{"formula": "LiInAuSn", "sg": "F-43m", "xc": "GGA-PBEsol", "volume of the unit cell [Å³]": 319.5, "number of formula units Z": 4}
{"formula": "K₂₄Ag₇LaF₄₈", "sg": "P-1", "xc": "r²SCAN", "volume of the unit cell [Å³]": 1346, "number of formula units Z": 1}
{"formula": "CsK₃Na₂Sb₂", "sg": "P3m1", "xc": "r2SCAN+rVV10", "volume of the unit cell (8 atoms) [Å³]": 312.1}
{"formula": "Mn₅FeCo₆", "sg": "Cmmm", "xc": "MEAM (force field)", "volume of the unit cell [Å³]": 273.9, "number of atoms in the cell": 24}
{"formula": "IrNi₆Cu₃Ag₂", "sg": "Immm", "xc": "PET-OMat-S (machine-learned potential)", "volume of the unit cell (Z = 2) [Å³]": 300.1}
{"formula": "InSi₂N₃", "sg": "Cmc2₁", "xc": "r²SCAN", "volume of the unit cell (24 atoms) [Å³]": 275.3, "volume per atom [Å³]": 11.47}
{"formula": "SrZn₂P₂", "sg": "P-3m1", "xc": "r²SCAN", "volume of the unit cell [Å³]": 102.4, "number of formula units Z": 1}
{"formula": "Sc₂GaN₃", "sg": "I4/mmm", "xc": "PET-MAD-S 1.6 (machine-learned potential)", "volume of the unit cell (12 atoms) [Å³]": 129.3}